First-principles data

Compound, Functional, Unrelaxed W_sep [J/m²], Interlayer distance [Å], WF of the contact [eV], ΔE_vac on adding the sheet [eV]
monolayer MoTe2 on CoSi2(111), r2SCAN+rVV10, 0.405, 3.212, 5.283, -0.451